DFT results

With PET-OMAD-S (machine-learned potential), we obtain for Pd [R-3m] a cell volume (hexagonal axes, 9 atoms) of 131.2 Å³ and a volume per atom of 14.58 Å³.
With r2SCAN-L, we obtain for TiW$_5$PtAl [Pmm2] a unit cell volume of 125.9 Å³ and a number of atoms in the cell of 8.
Calculations on Cs8K8Pb15PdCl48 [P1] with r2SCAN+rVV10 yield a unit cell volume of 2599 Å³, a number of atoms in the cell of 80 and a volume per atom of 32.49 Å³.
With r2SCAN+rVV10, we obtain for Na2In2GeS6 [Fdd2] a cell volume (Z = 8) of 2199 Å³.